First-principles data

According to DFT (LDA), Nb4AuZnC2 (P-6m2) (on the lattice of Nb4AuAlC2) has a density of states within about 0.2 eV of the Fermi level of 0.517 states/eV per atom.
According to DFT (LDA), Ta3W2Mo3 (Immm) has a density of states within about 0.2 eV of the Fermi level of 0.463 states/eV per atom.
According to BEEF-vdW, CaLaY2Te4 (P2/m) (+1.6% uniaxial strain along [001], other dimensions held) has a density of states within about 0.2 eV of the Fermi level of 0.618 states/eV per atom, an energy relative to the unstrained cell of 2.012 meV/atom and a uniaxial stress, positive in tension of 1.229 GPa.
According to DFT-PBEsol, MnRu3 (Pmmn) (+1.2% biaxial strain in the (001) plane) has a density of states within about 0.2 eV of the Fermi level of 0.938 states/eV per atom, an energy relative to the unstrained cell of 7.422 meV/atom and a mean in-plane stress, positive in tension of 7.776 GPa.